Crystal & Space group & Functional & Remark & Result \\
\hline
PtNi3O6 & R3 & r2SCAN meta-GGA & - & unit-cell volume (hexagonal axes, Z = 3) 291.0 Å³; volume per atom 9.700 Å³ \\
WMo2Cr & No. 99 & r²SCAN+rVV10 & - & unit-cell volume 58.37 Å³; number of formula units Z 1; volume per atom 14.59 Å³ \\
MgAgAs-type YAuPb & - & r2SCAN meta-GGA & - & unit-cell volume (12 atoms) 313.9 Å³ \\
GeYSbS4 & I-4m2 & PET-MAD-S 1.6 (machine-learned potential) & - & unit-cell volume 327.8 Å³; number of formula units Z 2; volume per atom 23.41 Å³ \\
Ca2ScTaO6 & No. 123 & vdW-DF-cx & - & unit-cell volume (10 atoms) 128.1 Å³; volume per atom 12.81 Å³ \\
orthorhombic silicon(IV) sulfide & No. 72 & RPBE & it relaxed far from the starting structure & unit-cell volume (Z = 4) 483.1 Å³ \\
V2MoO5 & No. 9 & r²SCAN+U & - & unit-cell volume 350.1 Å³; number of formula units Z 4; volume per atom 10.94 Å³ \\
HfZrSi & No. 69 & r2SCAN meta-GGA & - & unit-cell volume 454.8 Å³; number of atoms in the cell 24 \\